Simulation summary

Formula; Symmetry; Theory; Spin magnetisation [T]; measured
orthorhombic Ti6Mn5Ga; Immm; r2SCAN + SOC; 0.34; -
tetragonal Ca2Co3As4; P-4m2; r2SCAN + SOC; 0.19; -
monoclinic FeNi2Pt8; C2/m; r2SCAN + SOC; 0.59; -
tetragonal Co2FeAl; P4/mmm; r2SCAN + SOC; 1.28; Co2FeAl (Fm-3m): saturation magnetisation = 1.23 T (bulk)
tetragonal Fe2MnGa; P4/mmm; r2SCAN + SOC; 1.87; -
cubic FeRuIrSi; F-43m; r2SCAN + SOC; 1.04; -
tetragonal Nb2WCo9; P4/mmm; r2SCAN + SOC; 0.37; -